Calculated properties

formula, symmetry, case, theory, remark, result
CsK2MnBr5, I4/mcm, -, r2SCAN+U+rVV10, -, calculated E_gap 4.14 eV
TiNi6Sn, P4/mmm, -, r2SCAN, -, mean atoms-in-molecules (AIM) basin volume for Ti 8.9 Å3; mean atoms-in-molecules (AIM) basin volume for Ni 12.0 Å3; mean atoms-in-molecules (AIM) basin volume for Sn 14.7 Å3
Rb4AuCl3, Cmmm, same cell size and shape as Rb4AuBr3, PBEsol, -, total (electronic + ionic) dielectric constant 7.8
VWCr, Cmcm, -, r2SCAN, -, spectral reflectance R(λ) at 450 nm 59 %; spectral reflectance R(λ) at 550 nm 58 %; spectral reflectance R(λ) at 633 nm 57 %; spectral reflectance R(λ) at 650 nm 57 %
TlSrSeCl, R3m, -, r2SCAN+rVV10, -, number of electrons in occupied 6s states per Tl atom 1.9; DOS-weighted average of E − E_VBM over occupied Tl 6s states -4.03 eV; number of electrons in occupied 6p states per Tl atom 1.0; number of electrons in occupied 4p states per Se atom 5.0; DOS-weighted average of E − E_VBM over occupied Se 4p states -1.15 eV; number of electrons in occupied 3p states per Cl atom 5.7
Eu8In3, P-1, -, r2SCAN, -, elastic stiffness C11 41.3 GPa; elastic stiffness C12 14.3 GPa; elastic stiffness C13 13.0 GPa; elastic stiffness C22 41.6 GPa; elastic stiffness C23 14.3 GPa; elastic stiffness C33 44.9 GPa
ordered Mg0.25Hg0.5Cd0.25Te, I-42m, "magnesium vacancy, Δμ at the growth limit of lowest defect ΔH_f", r2SCAN+rVV10 with HSE06 band edges, further charges may be stable, defect formation energy with E_F halfway between the VBM and CBM 1.06 eV
Fe2AlCrO6, Pna21, transition: Néel, r2SCAN linear response, -, Weiss constant θ from linear-response J_ij -930 K
CsCrP2Se2S5, C2, -, r2SCAN+rVV10 shifted to the HSE06 gap, -, threshold energy for direct absorption of 1 per micrometer 2.90 eV; calculated excess of the optical onset over the energy gap 0.02 eV; threshold energy for direct absorption of 10 per micrometer 3.19 eV; direct absorption coefficient at 589 nm 0.00 per μm; η_max of an ideal 0.5 μm thick solar cell (direct transitions only) 5.8 %
Sr5C2Te, P2/c, -, r2SCAN, -, density ρ 3.13 g/cm³; formation energy with respect to competing phases 42 meV atom⁻¹; cohesion energy 3.85 eV per atom; DOS at the Fermi level 0.27 per eV per atom
tetragonal Bi2OS2 (001)/cubic RbBr (100) interface, -, -, r2SCAN+rVV10 with HSE06 band edges, -, ΔE_v (Bi2OS2 relative to RbBr) 1.42 eV; ΔE_c (Bi2OS2 relative to RbBr) -3.00 eV
Zr2CoRhBi2, Pm, -, r2SCAN, -, elastic stiffness C46 -9.3 GPa